Simulation summary

| crystal | theory | proportion of atoms substituted into the seed layer by exchange [%] |
|---|---|---|
| Pd deposited on +2%-strained Pd(100) at 540 K and 0.3 ML/s | PBE hop and exchange barriers with kinetic Monte Carlo | 0.0 |